- NaCaMnO<sub>4</sub> (space group Cmcm, no. 63): r²SCAN+U cell volume V 380.5 Å³, number of atoms in the cell 28
- monoclinic Li<sub>2</sub>ZrO<sub>3</sub>: GGA-PBEsol unit cell volume 239.9 Å³, number of atoms in the cell 24
- Co<sub>8</sub>Ni<sub>3</sub> (space group C2/m, no. 12): r²SCAN conventional cell volume (Z = 2) 234.7 Å³, volume per atom 10.67 Å³
- Cs<sub>3</sub>ScCl<sub>6</sub> (space group Fm-3m, no. 225): r²SCAN+rVV10 conventional cell volume (40 atoms) 1451 Å³
- Sc<sub>10</sub>Ag<sub>8</sub>SnSi (space group I4/mmm, no. 139): HSE06 unit cell volume 809.6 Å³, number of formula units Z 2
- RbK3Cl4 (space group Im-3m): PBE0 conventional cell volume 456.2 Å³, number of formula units Z 2
- PdAu<sub>2</sub>Al<sub>6</sub> (space group Immm, no. 71): GGA-PBEsol unit cell volume (Z = 2) 319.0 Å³
- Sr<sub>3</sub>In (space group Fm-3m, no. 225): PET-OMAD-S (machine-learned potential) unit cell volume (Z = 4) 609.3 Å³
- RhCu<sub>5</sub> (space group P2/m, no. 10): LDA unit cell volume (Z = 1) 68.04 Å³
- Al<sub>4</sub>PAsSb<sub>2</sub> (space group P1, no. 1): PET-OMat-S (machine-learned potential) volume of the unit cell 414.8 Å³, number of atoms in the cell 16
- Zr<sub>4</sub>NO (space group I4<sub>1</sub>md, no. 109): r²SCAN volume of the unit cell (24 atoms) 385.8 Å³
- CoNi<sub>2</sub>Cu<sub>3</sub> (space group Pmmm, no. 47): EAM (force field) unit cell volume (6 atoms) 68.45 Å³
- Nd2O3 (space group P-3m1): GGA-PBEsol (remark: doubtful: the cell may not be fully relaxed) unit cell volume (Z = 1) 72.43 Å³
- double perovskite Ba<sub>2</sub>CaTeO<sub>6</sub>: r²SCAN+rVV10 unit cell volume 588.0 Å³, number of atoms in the cell 40, volume per atom 14.70 Å³
- Zr<sub>5</sub>As<sub>2</sub>Te<sub>4</sub> (space group R-3m, no. 166): r²SCAN+rVV10 conventional cell volume (hexagonal axes) 805.9 Å³, number of formula units Z 3, volume per atom 24.42 Å³
- PbSiGe<sub>2</sub> (space group Pmm2, no. 25): GGA-PBE volume of the conventional unit cell 108.8 Å³, number of formula units Z 1